Simulation summary

Calculations on Li2HgGeTe4 (space group Pm) with r²SCAN yield a crystallographic density Dx of 5.14 g/cm^3, an energy above the lowest-energy combination of other phases of 68 meV atom⁻¹, an E_coh of 2.53 eV per atom and a total DOS at the Fermi energy of 0.21 per eV per atom.
With r²SCAN, we obtain for Ba2SnS3F2 (space group Pnma) a crystallographic density Dx of 4.56 g/cm^3, an energy above the lowest-energy combination of other phases of -56 meV atom⁻¹ and an E_coh of 4.70 eV per atom.
Calculations on Cs1 Mn1 O2 (space group No. 15) with r2SCAN+U yield a crystallographic density Dx of 3.85 g/cm^3.
Calculations on HgTa2S4 (space group R-3m) with r²SCAN yield a crystallographic density Dx of 7.50 g/cm^3, an energy above the lowest-energy combination of other phases of 20 meV atom⁻¹, an E_coh of 5.05 eV per atom and a total DOS at the Fermi energy of 0.65 per eV per atom.